{"compound": "heptascandium decachloride", "space_group": "#12", "method": "DFT-r2SCAN", "bulk modulus B [GPa]": 19}